Computed values

Ca2Mn2Ni15 (R-3m, #166) was studied in r2SCAN, where its site moments (Ca) equals -0.05 μB and its site moments (Mn) equals 3.73 μB.
Within r2SCAN, Na4In3RuO8 (R-3m, #166) is found to have a site moments (Ru) of 0.68 μB.
SrAgMnCl6 (P-31c, #163) was studied in r2SCAN+U+rVV10, where its site moments (Ag) equals -0.21 μB, its site moments (Mn) equals 4.17 μB and its site moments (Cl) equals -0.04 μB.
Rb3Y2PuSe6 (C2/m, #12) was studied in r2SCAN+rVV10, where its site moments (Pu) equals 4.83 μB.
NbV2MoTe8 (Pmm2, #25) was studied in r2SCAN+rVV10, where its site moments (Nb) equals -0.24 μB and its site moments (Mo) equals -0.34 μB.
TlBi2NiO6 (R3, #146) was studied in r2SCAN+U, where its site moments (Ni) equals 1.73 μB.
Y3ZrCo8 (R3m, #160) was studied in r2SCAN, where its site moments (Zr) equals -0.52 μB.
Cs3Ca2PuO6 (C2/m) was studied in r2SCAN, where its site moments (Pu) equals 2.88 μB.
CsFe2PuCl8 (C2) was studied in r2SCAN+U+rVV10, where its site moments (Fe) equals 3.45 μB and its site moments (Pu) equals -4.70 μB.
Within r2SCAN, V7Co (I4/mmm, #139) is found to have a site moments (Co) of 1.04 μB.
CrSbSe3 (Pnma, #62) was studied in r2SCAN+rVV10, where its site moments (Cr) equals 2.91 μB and its site moments (Sb) equals 0.03 μB.
Hf3CoRhCuAl3 (P-6, #174) was studied in r2SCAN, where its site moments (Hf) equals -0.05 μB, its site moments (Co) equals 0.90 μB and its site moments (Rh) equals -0.09 μB.
Zr2Co3Al (P63/mmc) was studied in r2SCAN, where its site moments (Zr) equals -0.10 μB.
Sc4IrPd3 (P4/mmm, #123) was studied in r2SCAN, where its site moments (Ir) equals 0.07 μB.
CoPt4 (I4/m, #87) was studied in r2SCAN, where its site moments (Co) equals 2.26 μB and its site moments (Pt) equals 0.40 μB.
Within r2SCAN, double perovskite La2NiRuO6 is found to have a site moments (Ni) of 1.57 μB and a site moments (Ru) of -1.07 μB.
EuMg2Si2 (I4/mmm, #139) was studied in r2SCAN, where its site moments (Eu) equals 6.87 μB.
Within r2SCAN+U, LaNiO3 (Pnma) is found to have a site moments (Ni) of 1.19 μB.
PaFe2B6 (Immm, #71) was studied in r2SCAN, where its site moments (Pa) equals -0.12 μB and its site moments (Fe) equals 1.48 μB.
EuZr4(PO4)6 (R-3, #148) was studied in r2SCAN, where its site moments (Eu) equals 6.81 μB.
Rb2GeVF6 (Fm-3m, #225) was studied in r2SCAN+U, where its site moments (V) equals 2.28 μB.
Within r2SCAN+U, MnScIrO6 (P-31c, #163) is found to have a site moments (Mn) of 2.97 μB, a site moments (Ir) of -0.81 μB and a site moments (O) of -0.20 μB.